Computed values

HSE06 predicts that monoclinic Ag2PdPtS4 (P2/m) has a total magnetic moment per formula unit of 0.00 μB.
PBEsol gives LiSmPd2P2 (P-3m1) (remark: another spin order may be lower) a net magnetic moment of 5.51 μB/formula unit.
r2SCAN+rVV10 predicts that triclinic AgGd3O6 (P-1) has a net magnetic moment of 0.00 μB/formula unit.
PBEsol gives hexagonal HfBeSi (P6_3/mmc) a magnetic moment of 0.00 μB/formula unit.
HSE06 gives Ba4ZrTi3O12 (I4mm) a magnetic moment of 0.00 μB per formula unit.
r2SCAN gives tetragonal NdAuSb2 (P4/nmm) (remark: other calculations of this phase find no net moment) a net magnetic moment of 3.27 μB per formula unit.
r2SCAN gives hexagonal Sc10Ga3Te3 (P-62m) a total spin moment of 0.00 μB per formula unit.
HSE06 predicts that orthorhombic barium disilicate has a net moment of 0.00 μB/formula unit.
LAK predicts that monoclinic Mo3CrN4 (P2/m) (remark: doubtful; another spin order may be lower) has a total magnetic moment of 1.54 μB per formula unit.
HSE06 predicts that Mn3Co4Pb (I4/mmm) (remark: another spin order may be lower) has a net moment of 18.95 μB per formula unit.
r2SCAN+rVV10 gives monoclinic Pt2SnBi3 (Pm) a magnetic moment per formula unit of 0.00 μB.
r2SCAN gives tetragonal Cs2CrF2I4 (I4/mmm) (remark: another spin order may be lower) a net magnetic moment of 2.56 μB/formula unit.
PBEsol gives monoclinic Sc6Se2S3 (C2/m) a net magnetic moment per formula unit of 0.00 μB.
r2SCAN predicts that trigonal Ti15TaN16S8 (P3m1) has a total spin moment of 0.00 μB/formula unit.
vdW-DF-cx gives monoclinic zirconium triselenide (ZrSe3) (P2_1/m) a total spin moment of 0.00 μB/formula unit.
r2SCAN predicts that orthorhombic Li2CoVF7 (Imma) (remark: another spin order may be lower) has a magnetic moment of 1.00 μB/formula unit.
PBEsol gives MnGeS4 (C2/m) (remark: other calculations of this phase find no net moment) a total magnetic moment of 2.85 μB per formula unit.
HSE06 predicts that PbVO2H (P4/mmm) has a total magnetic moment of 0.00 μB/formula unit.
r2SCAN predicts that tetragonal LiCaRu4As4 (P4mm) has a total spin moment per formula unit of 0.00 μB.
r2SCAN gives tetragonal La2Be2ZrO7 (P-42_1m) a total spin moment of 0.00 μB/formula unit.
r2SCAN predicts that cubic Zr4Re2N (Fd-3m) has a total spin moment per formula unit of 0.00 μB.
r2SCAN predicts that orthorhombic MnSiB (Pnma) has a net moment of 0.00 μB per formula unit.
r2SCANh predicts that orthorhombic ScPtAl (Pnma) has a total spin moment of 0.00 μB per formula unit.
r2SCAN gives Ti6NiSb6 (P-62m) a total magnetic moment of 0.00 μB/formula unit.
HSE06 gives rhombohedral Tl2Ti3Sn(PO4)6 (R3) a net moment of 0.00 μB per formula unit.
r2SCAN+U gives monoclinic NaV2O4 (C2/c) (remark: the magnetic order is undecided) a net moment per formula unit of 3.00 μB.
r2SCAN+U predicts that Cs7Na5Ce4F24 (R3m) (remark: the magnetic order is undecided) has a net moment of 4.0 μB per formula unit.
r2SCAN+U predicts that NbVO4 (P21/c) has a magnetic moment per formula unit of 0.00 μB.
PBE gives cubic NdNbN2 (Fd-3m) (remark: 4f moments left out) a net magnetic moment of 0.00 μB/formula unit.
r2SCAN0 gives trigonal BaCa2Br6 (P-31m) a total spin moment of 0.00 μB per formula unit.
r2SCAN predicts that orthorhombic YIn2SbO7 (Cmcm) has a total magnetic moment per formula unit of 0.00 μB.
r2SCAN predicts that orthorhombic MgHSCl (Pmn2_1) has a magnetic moment of 0.00 μB per formula unit.